Simulation summary

We ran LDA on half-Heusler TiNiGe (space group F-43m) (at 12 GPa) (remark: doubtful) and found that its hole mass (harmonic mean over directions) is 0.887 m_e.
When Ga4Sm (space group No. 139) is calculated with r2SCAN, the density is 7.25 g/cm³, the energy above competing phases is 71 meV/atom and the states at Fermi level is 0.28 per eV per atom.